DFT results

In₈P₇As in F4̄3m, #216 was studied in DFT-r2SCAN (remark: without LO-TO splitting), where its top zone-centre optical mode equals 328 cm-1.